DFT results

In6As5Sb in P3m1 was studied in GFN1-xTB (tight binding), where its unit cell volume (12 atoms) equals 349.8 Å³.